First-principles data

a-(SiO<sub>2</sub>)<sub>0.895</sub>(Li<sub>2</sub>O)<sub>0.066</sub>(B<sub>2</sub>O<sub>3</sub>)<sub>0.039</sub>; r2SCAN+rVV10 (remark: a learned potential made the glass); vibrational entropy S<sub>vib</sub> at 300 K 1.72 k_B per atom; phonon zero-point energy 104 meV atom⁻¹
a-Si<sub>60</sub>C<sub>40</sub> (mass density 2.468 g cm⁻³); r2SCAN+rVV10 (remark: a learned potential made the glass); vibrational entropy S<sub>vib</sub> at 300 K 1.58 k_B per atom; phonon zero-point energy 88.4 meV atom⁻¹
a-(Ta<sub>2</sub>O<sub>5</sub>)<sub>0.39</sub>(TiO<sub>2</sub>)<sub>0.412</sub>(Nb<sub>2</sub>O<sub>5</sub>)<sub>0.081</sub>(SiO<sub>2</sub>)<sub>0.118</sub>; r2SCAN+rVV10 (remark: a learned potential made the glass); vibrational entropy S<sub>vib</sub> at 300 K 2.27 k_B per atom; phonon zero-point energy 75.0 meV atom⁻¹
amorphous In6Se94; r2SCAN+rVV10 (remark: a learned potential made the glass); vibrational entropy S<sub>vib</sub> at 300 K 5.40 k_B per atom; phonon zero-point energy 23.7 meV atom⁻¹